1. CaBiGaB2O7 (Cmm2, #35): r2SCAN elastic constant (C44) 72.4 GPa, elastic constant (C55) 68.7 GPa, elastic constant (C66) 67.1 GPa
2. C16H20N10O8Zn (P-1, #2): r²SCAN+rVV10 elastic constant (C11) 16.5 GPa, elastic constant (C12) 11.1 GPa, elastic constant (C13) 12.1 GPa, elastic constant (C22) 35.5 GPa, elastic constant (C23) 17.1 GPa, elastic constant (C33) 39.7 GPa
3. Fr2RaNb2O7 (C2/m): r2SCAN elastic constant (C11) 122 GPa, elastic constant (C12) -5.4 GPa, elastic constant (C13) 22.7 GPa, elastic constant (C22) 147 GPa, elastic constant (C23) 23.4 GPa, elastic constant (C33) 40.1 GPa
4. YCu3Si2 (C2/m, #12): r2SCAN elastic constant (C44) 64.3 GPa, elastic constant (C55) 83.4 GPa, elastic constant (C66) 69.0 GPa, elastic constant (C15) -31.5 GPa, elastic constant (C25) 4.0 GPa, elastic constant (C35) 8.0 GPa
5. Sr2Zr7O16 (R-3, #148): r2SCAN elastic constant (C11) 300 GPa, elastic constant (C12) 129 GPa, elastic constant (C13) 125 GPa, elastic constant (C33) 323 GPa, elastic constant (C44) 100 GPa, elastic constant (C14) 1.2 GPa
6. Cu2Co3O8 (P-1, #2): r²SCAN+U elastic constant (C44) 102 GPa, elastic constant (C55) 125 GPa, elastic constant (C66) 112 GPa, elastic constant (C14) -4.6 GPa, elastic constant (C15) 0.7 GPa, elastic constant (C16) 8.8 GPa
7. K3VF6 (C2/m, #12): r²SCAN+U (remark: elastically unstable) elastic constant (C46) -3.1 GPa
8. Ca3IrGa3Ge2 (P-62m, #189): r2SCAN elastic constant (C11) 110 GPa, elastic constant (C12) 45.1 GPa, elastic constant (C13) 52.7 GPa, elastic constant (C33) 151 GPa, elastic constant (C44) 61.9 GPa
9. Cs2Cu(SeO4)2·4H2O (P21/c, #14): r2SCAN elastic constant (C11) 36.9 GPa, elastic constant (C12) 11.6 GPa, elastic constant (C13) 15.3 GPa, elastic constant (C22) 30.5 GPa, elastic constant (C23) 20.8 GPa, elastic constant (C33) 40.7 GPa
10. Ti2Si2AsSe (P4mm, #99): r2SCAN elastic constant (C11) 249 GPa, elastic constant (C12) 93.9 GPa, elastic constant (C13) 59.7 GPa, elastic constant (C33) 214 GPa, elastic constant (C44) 73.0 GPa, elastic constant (C66) 123 GPa
11. Sr8PtSi2O14 (C2, #5): r2SCAN elastic constant (C44) 28.2 GPa, elastic constant (C55) 43.8 GPa, elastic constant (C66) 55.6 GPa, elastic constant (C15) 16.3 GPa, elastic constant (C25) 6.3 GPa, elastic constant (C35) -13.5 GPa
12. Sc3AuO (P4/mbm, #127): r2SCAN elastic constant (C11) 237 GPa, elastic constant (C12) 65.6 GPa, elastic constant (C13) 79.0 GPa, elastic constant (C33) 210 GPa, elastic constant (C44) 81.2 GPa, elastic constant (C66) 72.0 GPa